With DFT-r2SCAN, we obtain for PbUO4 (Pbcm) a vibrational entropy (50 K) of 25.2 J/(mol K), a vibrational entropy (100 K) of 62.4 J/(mol K), a vibrational entropy (200 K) of 125.4 J/(mol K), a vibrational entropy (298 K) of 172.2 J/(mol K), a vibrational entropy (600 K) of 267.0 J/(mol K) and a vibrational entropy (1000 K) of 341.4 J/(mol K).
With r2SCAN+rVV10, we obtain for a-In0.42Sn0.27Ge0.18Si0.13O1.79 (remark: a learned potential made the glass) a vibrational entropy at 300 K of 2.37 k_B per atom and a zero-point energy of 72.4 meV/atom.
Calculations on MnP-type PdSn ([010] axis strained uniaxially by -1.6%) with PBEsol+DMFT yield an electronic heat capacity coefficient γ of 1.060 mJ/(mol K²).
Calculations on the vanadium phosphide V3P (Pm-3n, no. 223) with PBEsol+DMFT yield an electronic heat capacity coefficient γ of 4.844 mJ/(mol K²).
Calculations on Ca3Ni2Zn3 (Pnma) with DFT-r2SCAN yield an energy above hull of 2 meV/atom, a cohesive energy of 2.74 eV/atom, a states at Fermi level of 0.47 per eV per atom, an unenhanced Sommerfeld coefficient of 8.80 mJ/(mol K²) and a density of 4.44 g/cm³.
With DFT-r2SCAN, we obtain for the tantalum aluminum carbide Ta4AlC3 (P6_3/mmc, no. 194) a vibrational entropy (50 K) of 11.2 J/(mol K), a vibrational entropy (100 K) of 49.6 J/(mol K), a vibrational entropy (200 K) of 120.8 J/(mol K), a vibrational entropy (298 K) of 176.8 J/(mol K), a vibrational entropy (600 K) of 296.8 J/(mol K) and a vibrational entropy (1000 K) of 393.6 J/(mol K).
With DFT-r2SCAN, we obtain for intermetallic ZrIrBi (F-43m, no. 216) an isochoric heat capacity (50 K) of 26.4 J/(mol K), an isochoric heat capacity (100 K) of 53.7 J/(mol K), an isochoric heat capacity (200 K) of 68.4 J/(mol K), an isochoric heat capacity (298 K) of 71.7 J/(mol K), an isochoric heat capacity (600 K) of 74.1 J/(mol K) and an isochoric heat capacity (1000 K) of 74.7 J/(mol K).
With PBEsol+DMFT, we obtain for Ta3NbO5 (Cm) an electronic heat capacity coefficient γ of 6.372 mJ/(mol K²).
Calculations on 211 MAX phase Nb2AlC with DFT-r2SCAN yield a superconducting gap of 0.021 meV, a London penetration depth of 48 nm, a coherence length of 4300 nm, a Sommerfeld coefficient with phonon enhancement of 4.9 mJ/(K² mol of formula units), a states of both spins at Fermi level of 0.39 per eV per atom and a plasma energy of 4.8 eV. Measurements on it find a Sommerfeld coefficient of 6 mJ/(mol K²) (MAX phase, low-temperature heat capacity).
Calculations on the potassium mercury oxide K2HgO2 (I4/mmm, no. 139) with DFT-r2SCAN yield a vibrational entropy (50 K) of 25.5 J/(mol K), a vibrational entropy (100 K) of 66.0 J/(mol K), a vibrational entropy (200 K) of 128.0 J/(mol K), a vibrational entropy (298 K) of 170.5 J/(mol K), a vibrational entropy (600 K) of 252.0 J/(mol K) and a vibrational entropy (1000 K) of 314.5 J/(mol K).
With PBEsol+DMFT, we obtain for intermetallic TaRu2Cu (Fm-3m, no. 225) an electronic heat capacity coefficient γ of 14.108 mJ/(mol K²).
Calculations on intermetallic Y4RuAl (C2/c, no. 15) with DFT-r2SCAN yield an energy above hull of 60 meV/atom, a cohesive energy of 4.69 eV/atom, a states at Fermi level of 0.89 per eV per atom, an unenhanced Sommerfeld coefficient of 12.54 mJ/(mol K²) and a density of 4.96 g/cm³.
With DFT-r2SCAN, we obtain for intermetallic YSc2Ru3 (P4/mmm, no. 123) an energy above hull of 34 meV/atom, a cohesive energy of 5.62 eV/atom, a states at Fermi level of 0.77 per eV per atom, an unenhanced Sommerfeld coefficient of 10.86 mJ/(mol K²) and a density of 7.71 g/cm³.
With PBEsol+DMFT, we obtain for intermetallic Ta2WMo (P4/mmm, no. 123) an electronic heat capacity coefficient γ of 6.836 mJ/(mol K²).
Calculations on a-Si–C–N–H (29 at.% Si, 32 at.% C, 26 at.% N and 13 at.% H, ρ = 2.337 g/cm³) with r2SCAN+rVV10 (remark: a learned potential made the glass) yield a vibrational entropy at 300 K of 1.125 k_B per atom and a zero-point energy of 140 meV/atom.
Calculations on Ti4Ru2Fe4Ir2Zn3Ga (Fmm2) with PBEsol+DMFT yield an electronic heat capacity coefficient γ of 116.48 mJ/(mol K²).